| Crystal | Space group | Functional | Result |
|---|---|---|---|
| YRhIrGe2 | P4/nmm | r²SCAN | energy above hull 37 meV/atom; cohesive energy 5.75 eV/atom; states at Fermi level 0.52 per eV per atom; unenhanced Sommerfeld coefficient 6.10 mJ/(mol K²); density 10.01 g/cm³; formation energy with spin-orbit coupling -0.855 eV/atom |
| Pr6Fe13Au | I4/mcm | r²SCAN | energy above hull 38 meV/atom; states at Fermi level 0.84 per eV per atom; unenhanced Sommerfeld coefficient 39.8 mJ/(mol K²); density 7.70 g/cm³; net moment without 4f moments 0.00 μB per formula unit |